DFT results

beta-BaZrF6 | DFT-r2SCAN | ratio of bulk modulus to shear modulus: 2.37 | longitudinal elastic wave velocity (v_l): 4.60 km/s | sound velocity v_T (shear mode): 2.39 km/s | Debye sound velocity v_D: 2.67 km/s | Debye temperature T_D: 323 K | minimal lattice thermal conductivity (k_min): 0.86 W/mK
U2OsAl3 in No. 194 | DFT-r2SCAN (remark: metallic, and in good metals electrons carry most of the heat) | ratio of bulk modulus to shear modulus: 1.56 | longitudinal elastic wave velocity (v_l): 4.34 km/s | sound velocity v_T (shear mode): 2.55 km/s | Debye sound velocity v_D: 2.83 km/s | Debye temperature T_D: 317 K | minimal lattice thermal conductivity (k_min): 0.74 W/mK
ScTi2Ru3 in P4/mmm | DFT-r2SCAN (remark: metallic, and in good metals electrons carry most of the heat) | ratio of bulk modulus to shear modulus: 2.07 | longitudinal elastic wave velocity (v_l): 6.34 km/s | sound velocity v_T (shear mode): 3.44 km/s | Debye sound velocity v_D: 3.84 km/s | Debye temperature T_D: 463 K | minimal lattice thermal conductivity (k_min): 1.2 W/mK
SiS2 in No. 14 | r²SCAN+rVV10 | ratio of bulk modulus to shear modulus: 1.73 | longitudinal elastic wave velocity (v_l): 3.62 km/s | sound velocity v_T (shear mode): 2.07 km/s | Debye sound velocity v_D: 2.30 km/s | Debye temperature T_D: 239 K | minimal lattice thermal conductivity (k_min): 0.53 W/mK
CaYNi4In2 in No. 25 | DFT-r2SCAN (remark: metallic, and in good metals electrons carry most of the heat) | ratio of bulk modulus to shear modulus: 2.00 | longitudinal elastic wave velocity (v_l): 4.55 km/s | sound velocity v_T (shear mode): 2.49 km/s | Debye sound velocity v_D: 2.78 km/s | Debye temperature T_D: 317 K | minimal lattice thermal conductivity (k_min): 0.78 W/mK
La3Rh2B2N3 in I4/mmm | DFT-r2SCAN (remark: metallic, and in good metals electrons carry most of the heat) | ratio of bulk modulus to shear modulus: 2.27 | longitudinal elastic wave velocity (v_l): 5.83 km/s | sound velocity v_T (shear mode): 3.07 km/s | Debye sound velocity v_D: 3.43 km/s | Debye temperature T_D: 414 K | minimal lattice thermal conductivity (k_min): 1.1 W/mK
Ca2Ag5Al5 in No. 47 | DFT-r2SCAN (remark: metallic, and in good metals electrons carry most of the heat) | ratio of bulk modulus to shear modulus: 1.68 | longitudinal elastic wave velocity (v_l): 5.17 km/s | sound velocity v_T (shear mode): 2.98 km/s | Debye sound velocity v_D: 3.31 km/s | Debye temperature T_D: 367 K | minimal lattice thermal conductivity (k_min): 0.86 W/mK
MnMoS4 in No. 187 | r²SCAN+rVV10 | ratio of bulk modulus to shear modulus: 1.52 | longitudinal elastic wave velocity (v_l): 4.53 km/s | sound velocity v_T (shear mode): 2.68 km/s | Debye sound velocity v_D: 2.97 km/s | Debye temperature T_D: 339 K | minimal lattice thermal conductivity (k_min): 0.81 W/mK
Ba2Sc2Ge2O in No. 139 | r²SCAN+rVV10 (remark: metallic, and in good metals electrons carry most of the heat) | ratio of bulk modulus to shear modulus: 1.31 | longitudinal elastic wave velocity (v_l): 4.24 km/s | sound velocity v_T (shear mode): 2.61 km/s | Debye sound velocity v_D: 2.88 km/s | Debye temperature T_D: 295 K | minimal lattice thermal conductivity (k_min): 0.62 W/mK
CoGaCrO4 in P4122 | r²SCAN+U | ratio of bulk modulus to shear modulus: 2.54 | longitudinal elastic wave velocity (v_l): 7.51 km/s | sound velocity v_T (shear mode): 3.81 km/s | Debye sound velocity v_D: 4.27 km/s | Debye temperature T_D: 585 K | minimal lattice thermal conductivity (k_min): 1.8 W/mK
ZnZr4S8 in No. 166 | DFT-r2SCAN (remark: metallic, and in good metals electrons carry most of the heat) | ratio of bulk modulus to shear modulus: 1.78 | longitudinal elastic wave velocity (v_l): 4.46 km/s | sound velocity v_T (shear mode): 2.53 km/s | Debye sound velocity v_D: 2.81 km/s | Debye temperature T_D: 300 K | minimal lattice thermal conductivity (k_min): 0.68 W/mK
Cd4GeSe6 in No. 9 | r²SCAN+rVV10 | ratio of bulk modulus to shear modulus: 2.13 | longitudinal elastic wave velocity (v_l): 3.29 km/s | sound velocity v_T (shear mode): 1.77 km/s | Debye sound velocity v_D: 1.97 km/s | Debye temperature T_D: 197 K | minimal lattice thermal conductivity (k_min): 0.43 W/mK
Ca3RhIn3Sn2 in No. 189 | DFT-r2SCAN (remark: metallic, and in good metals electrons carry most of the heat) | ratio of bulk modulus to shear modulus: 1.80 | longitudinal elastic wave velocity (v_l): 4.09 km/s | sound velocity v_T (shear mode): 2.31 km/s | Debye sound velocity v_D: 2.57 km/s | Debye temperature T_D: 261 K | minimal lattice thermal conductivity (k_min): 0.57 W/mK
YSc7 in Immm | DFT-r2SCAN (remark: metallic, and in good metals electrons carry most of the heat) | ratio of bulk modulus to shear modulus: 1.63 | longitudinal elastic wave velocity (v_l): 5.42 km/s | sound velocity v_T (shear mode): 3.15 km/s | Debye sound velocity v_D: 3.50 km/s | Debye temperature T_D: 351 K | minimal lattice thermal conductivity (k_min): 0.74 W/mK
TiCo8 in I4/mmm | DFT-r2SCAN (remark: metallic, and in good metals electrons carry most of the heat) | ratio of bulk modulus to shear modulus: 2.26 | longitudinal elastic wave velocity (v_l): 6.03 km/s | sound velocity v_T (shear mode): 3.18 km/s | Debye sound velocity v_D: 3.56 km/s | Debye temperature T_D: 472 K | minimal lattice thermal conductivity (k_min): 1.4 W/mK
AgAu(CN)4 in No. 13 | DFT-r2SCAN | ratio of bulk modulus to shear modulus: 4.07 | longitudinal elastic wave velocity (v_l): 2.82 km/s | sound velocity v_T (shear mode): 1.21 km/s | Debye sound velocity v_D: 1.37 km/s | Debye temperature T_D: 151 K | minimal lattice thermal conductivity (k_min): 0.40 W/mK
BaCaSnSb2 in No. 36 | r²SCAN+rVV10 | ratio of bulk modulus to shear modulus: 2.09 | longitudinal elastic wave velocity (v_l): 3.22 km/s | sound velocity v_T (shear mode): 1.74 km/s | Debye sound velocity v_D: 1.95 km/s | Debye temperature T_D: 177 K | minimal lattice thermal conductivity (k_min): 0.35 W/mK
BaLaAg10 in No. 47 | DFT-r2SCAN (remark: metallic, and in good metals electrons carry most of the heat) | ratio of bulk modulus to shear modulus: 3.26 | longitudinal elastic wave velocity (v_l): 3.42 km/s | sound velocity v_T (shear mode): 1.60 km/s | Debye sound velocity v_D: 1.80 km/s | Debye temperature T_D: 191 K | minimal lattice thermal conductivity (k_min): 0.47 W/mK
La2ScRhO6 in P21/c | DFT-r2SCAN | ratio of bulk modulus to shear modulus: 2.39 | longitudinal elastic wave velocity (v_l): 6.43 km/s | sound velocity v_T (shear mode): 3.34 km/s | Debye sound velocity v_D: 3.73 km/s | Debye temperature T_D: 475 K | minimal lattice thermal conductivity (k_min): 1.3 W/mK
Hf2Zr3Co2 in No. 12 | DFT-r2SCAN (remark: metallic, and in good metals electrons carry most of the heat) | ratio of bulk modulus to shear modulus: 2.72 | longitudinal elastic wave velocity (v_l): 4.21 km/s | sound velocity v_T (shear mode): 2.09 km/s | Debye sound velocity v_D: 2.35 km/s | Debye temperature T_D: 261 K | minimal lattice thermal conductivity (k_min): 0.65 W/mK
SrYZn4 in P6/mmm | DFT-r2SCAN (remark: metallic, and in good metals electrons carry most of the heat) | ratio of bulk modulus to shear modulus: 1.83 | longitudinal elastic wave velocity (v_l): 4.08 km/s | sound velocity v_T (shear mode): 2.29 km/s | Debye sound velocity v_D: 2.55 km/s | Debye temperature T_D: 269 K | minimal lattice thermal conductivity (k_min): 0.61 W/mK
La2Pd5Ge in I4mm | DFT-r2SCAN (remark: metallic, and in good metals electrons carry most of the heat) | ratio of bulk modulus to shear modulus: 6.05 | longitudinal elastic wave velocity (v_l): 3.24 km/s | sound velocity v_T (shear mode): 1.19 km/s | Debye sound velocity v_D: 1.35 km/s | Debye temperature T_D: 148 K | minimal lattice thermal conductivity (k_min): 0.42 W/mK
HfZrPd in No. 107 | DFT-r2SCAN (remark: metallic, and in good metals electrons carry most of the heat) | ratio of bulk modulus to shear modulus: 2.56 | longitudinal elastic wave velocity (v_l): 4.41 km/s | sound velocity v_T (shear mode): 2.23 km/s | Debye sound velocity v_D: 2.50 km/s | Debye temperature T_D: 276 K | minimal lattice thermal conductivity (k_min): 0.68 W/mK
SrMg3Ge2 in No. 12 | DFT-r2SCAN (remark: metallic, and in good metals electrons carry most of the heat) | ratio of bulk modulus to shear modulus: 1.48 | longitudinal elastic wave velocity (v_l): 5.04 km/s | sound velocity v_T (shear mode): 3.00 km/s | Debye sound velocity v_D: 3.32 km/s | Debye temperature T_D: 347 K | minimal lattice thermal conductivity (k_min): 0.75 W/mK